Calculated properties

Calculations on SnNaAs in P6_3mc with PBEsol, quasi-harmonic to first order, at constant pressure yield a heat capacity at constant pressure at 300 K by PBEsol of 73.5 J/(mol K).
Calculations on NbBe2 in Fd-3m with PBEsol, quasi-harmonic to first order, at constant pressure yield a heat capacity at constant pressure at 300 K by PBEsol of 59.7 J/(mol K).
With PBEsol, quasi-harmonic to first order, at constant pressure, we obtain for Zr3Tc3Si2B in P-62m a heat capacity at constant pressure at 300 K by PBEsol of 202.5 J/(mol K).
With PBEsol, quasi-harmonic to first order, at constant pressure, with the electrons' part, if any, we obtain for CrGdB4 in Cmmm a heat capacity at constant pressure at 300 K by PBEsol of 97.2 J/(mol K).
Calculations on beryllium oxide (BeO) in F-43m with PBEsol, quasi-harmonic to first order, at constant pressure yield a heat capacity at constant pressure at 300 K by PBEsol of 26.2 J/(mol K). In the lab, BeO (P63mc) shows a heat capacity of 25.76 J/(mol K) (300 K).
With PBEsol, quasi-harmonic to first order, at constant pressure, with the electrons' part, if any, we obtain for barium metatantalate (BaTa2O6) in P-31m a heat capacity at constant pressure at 300 K by PBEsol of 173.7 J/(mol K).
Calculations on DyWN2 in C2/m with PBEsol, quasi-harmonic to first order, at constant pressure yield a heat capacity at constant pressure at 300 K by PBEsol of 78.0 J/(mol K).
Calculations on tungsten aluminum boride MAB phase (WAlB) with PBEsol, quasi-harmonic to first order, at constant pressure, with the electrons' part, if any yield a heat capacity at constant pressure at 300 K by PBEsol of 59.1 J/(mol K).